Crystal & Symmetry & Case & Theory & Remark & Result \\
\hline
rhombohedral KAg$_{2}$AsCl$_{6}$ & #146 & - & r²SCAN+rVV10 & - & electron band mass 1.60 mₑ \\
monoclinic CaPt$_{2}$Sn$_{2}$ & #11 & - & r²SCAN & - & perceptual lightness L* 84; colour parameter a* -1; CIE b* 11; chroma (C*$_{ab}$) 11 \\
tetragonal CrNi$_{2}$Al$_{3}$ & #123 & -1% biaxial strain parallel to (001) & PBEsol+DMFT & not the ground state & highest long-lived on-site d-electron moment in the paramagnetic (PM) phase 2.416 Bohr magnetons; maximum instantaneous local moment of a d shell 2.971 Bohr magnetons \\
Ag2RhBr6 & P-31m & - & r²SCAN+rVV10 & - & magnetization M 0.10 Bohr magnetons per atom \\
Ca(VO)2(PO4)2 & Fdd2 & - & r²SCAN+U & - & shortest P–O bond length 1.53 Å; shortest V–O bond length 1.63 Å; shortest Ca–O bond length 2.37 Å \\
La(SO4)Br & C2/m & - & r²SCAN & - & electron occupation of the 5d subshell per lanthanum atom 1.1; La 5d-band center vs. VBM (occupied states) -4.48 eV; electron occupation of the 4f subshell per lanthanum atom 0.2; La 4f-band center vs. VBM (occupied states) -3.08 eV; electron occupation of the 3p subshell per sulfur atom 1.2; S 3p-band center vs. VBM (occupied states) -7.97 eV \\
tetragonal MgGa$_{2}$SiAs$_{4}$ & #121 & - & r²SCAN & - & specific heat c$_{v}$ at 298 K 0.368 kJ/(kg K) \\
rhombohedral SrZrAs$_{2}$ & #160 & - & r²SCAN+rVV10 & - & perceptual lightness L* 62; colour parameter a* 9; CIE b* 1; chroma (C*$_{ab}$) 9 \\
rhombohedral Mg$_{3}$Rh$_{2}$Ga$_{2}$ & #166 & - & r²SCAN & - & perceptual lightness L* 77; colour parameter a* 0.00; CIE b* 5; chroma (C*$_{ab}$) 5 \\
tetragonal FeRh$_{2}$Al$_{4}$ & #139 & - & MACE-MPA-0 (machine-learned potential) & - & bulk modulus B$_{0}$ 155 GPa \\
La2NbIr4Ge3 & P-4m2 & - & r²SCAN & - & average Bader volume of La 20.3 Å3; average Bader volume of Nb 14.7 Å3; average Bader volume of Ir 22.5 Å3; average Bader volume of Ge 15.1 Å3 \\
palmierite-type Sr$_{3}$V$_{2}$O$_{8}$ & - & - & r²SCAN & - & bulk modulus B$_{0}$ 91 GPa \\
triclinic CuC$_{3}$N$_{3}$H$_{4}$Br & #2 & electrons & HSE06 + spin-orbit coupling & - & 600 K Seebeck coefficient when doped to 1e+18 carriers per cubic centimeter -759 uV/K; 600 K Seebeck coefficient when doped to 1e+19 carriers per cubic centimeter -561 uV/K; 600 K Seebeck coefficient when doped to 1e+20 carriers per cubic centimeter -362 uV/K; 600 K Seebeck coefficient when doped to 1e+21 carriers per cubic centimeter -165 uV/K \\
Rb2Sn(OH)6 & R-3 & - & r²SCAN & - & ΔE$_{f}$ -1.44 eV per atom \\
Al3Sc(111) on SrO-ended SrTiO3(001) (cubic perovskite structure) & - & - & r²SCAN+rVV10 & this method failed its lab check & W$_{sep}$ 0.90 J/m²; work of adhesion (capped at twice the metal surface energy) 0.90 J/m²; contact angle θ 113 ° \\
hexagonal ScRhGa & #187 & - & HSEsol+SOC & - & calculated VBM–CBM gap 0.00 eV \\
tetragonal Ca$_{2}$FeIr$_{4}$Ge$_{3}$ & #115 & - & r²SCAN & - & elastic shear modulus 54.8 GPa; E-modulus 147 GPa; Poisson ratio 0.34; ρ 10.5 g/cm³; bulk modulus (K) 150 GPa; universal anisotropy index A^U 0.14 \\
trigonal Tl$_{3}$MgNi$_{2}$F$_{9}$ & #164 & - & r²SCAN+U & - & calculated direct band gap 3.96 eV; bandgap calculated with spin–orbit coupling (SOC) 3.77 eV \\
Ba$_{2}$ZnBi$_{2}$ (010)/CuGaSe$_{2}$ (101) junction & - & - & r²SCAN+rVV10 with HSE06 band edges & - & VBO (Ba$_{2}$ZnBi$_{2}$ − CuGaSe$_{2}$) 1.19 eV; CBO (Ba$_{2}$ZnBi$_{2}$ − CuGaSe$_{2}$) -0.14 eV \\
hematophanite (Pb$_{4}$Fe$_{3}$O$_{8}$Cl) & - & under 12 GPa & r²SCAN & doubtful: the average over energy may be far from the value at the Fermi level itself, and can even change the other way & density of states within about 0.4 eV of the Fermi energy 0.231 states/eV per atom \\
monoclinic Ag$_{2}$CuIn$_{2}$ & #12 & +1.5% biaxial strain parallel to (010) & r²SCAN & - & calculated VBM–CBM gap 0.00 eV \\
rhombohedral W$_{4}$Nb$_{3}$ & #166 & - & HSE & - & minimum optical phonon frequency ω$_{min}$ at the Γ point (imaginary modes negative) 138.2 cm-1 \\
hexagonal Sc$_{4}$GeN$_{2}$S & #187 & - & r²SCAN & - & average volume per atom 14.9 Å³ per atom \\
trigonal Ca$_{2}$Au$_{6}$Sn & #164 & - & r²SCAN & - & bare plasma frequency ω$_{pl}$ 5.08 eV; RMS Fermi velocity 8.46 ×10⁵ m/s; ρ$_{0λ}$ product 16.9 ×10⁻¹⁶ Ω m²; plasma frequency along the direction where it is lowest 3.87 eV; largest principal value of ω$_{p}$ 5.58 eV; ρλ product along the best axis 14.4 ×10⁻¹⁶ Ω m² \\
stannite CZGS & - & - & HSE06 + spin-orbit coupling & - & undoped Seebeck coefficient at 900 K in the density-of-states scattering model -881 uV/K \\
Co2Fe & C2/c & - & PBEsol+SOC & - & density of states within about 0.2 eV of the Fermi energy 1.098 states/eV per atom; maximum site-projected spin moment 2.471 Bohr magnetons; largest single-atom μ$_{orb}$ (magnitude) 0.075 Bohr magnetons \\
GaAs/In$_{0.0625}$Al$_{0.1875}$Ga$_{0.75}$As$_{0.625}$P$_{0.375}$ interface, coherently strained to (001)-oriented GaAs & - & - & HSE06 + spin-orbit coupling & - & CBO (In$_{0.0625}$Al$_{0.1875}$Ga$_{0.75}$As$_{0.625}$P$_{0.375}$ − GaAs) 0.265 eV; VBO (GaAs − In$_{0.0625}$Al$_{0.1875}$Ga$_{0.75}$As$_{0.625}$P$_{0.375}$) 0.224 eV; calculated E$_{g}$(GaAs) 1.30 eV; calculated E$_{g}$(In$_{0.0625}$Al$_{0.1875}$Ga$_{0.75}$As$_{0.625}$P$_{0.375}$) 1.79 eV \\
cubic Fr$_{2}$CuAmCl$_{6}$ & #225 & - & r²SCAN+rVV10 & One compound that might be among its lowest competing phases, Fr3Am5Cl18 (structure by analogy, space group P-6, with 26 atoms in its primitive cell), went uncalculated, so the energy above the hull may be too low & formation energy relative to the convex hull 1 meV/atom \\
Sb4Se3 & R-3m & electrons & HSE06 + spin-orbit coupling & - & 900 K Seebeck coefficient when doped to 1e+18 carriers per cubic centimeter 0 uV/K; 900 K Seebeck coefficient when doped to 1e+19 carriers per cubic centimeter -13 uV/K; 900 K Seebeck coefficient when doped to 1e+20 carriers per cubic centimeter -115 uV/K; 900 K Seebeck coefficient when doped to 1e+21 carriers per cubic centimeter -75 uV/K \\
tetragonal Mn$_{2}$C & #140 & - & r²SCAN & - & calculated VBM–CBM gap 0.00 eV \\
orthorhombic Mg$_{2}$MnPN$_{4}$ & #42 & - & WC & - & maximum site-projected spin moment 3.513 Bohr magnetons \\
hexagonal Ba$_{2}$Zn$_{2}$Sb$_{2}$O & #194 & - & Boltzmann equation in r²SCAN & - & ratio of coherence conductivity κ$_{c}$ to total lattice thermal conductivity κ$_{L}$ at 300 K (BTE with the r2SCAN functional) 4.56 %; max/min LTC anisotropy at 300 K (DFT-r2SCAN + BTE) 1.37; κ$_{lat}$ along the lowest-conductivity axis (T = 300 K, BTE, r²SCAN) 2.33 W/mK; average phonon linewidth-to-frequency ratio at 300 K from the Boltzmann transport equation with r2SCAN 1.70 %; lattice thermal conductivity (κ$_{xx}$ + κ$_{yy}$ + κ$_{zz}$)/3 at 300 K (r2SCAN, BTE) 2.91 W/mK \\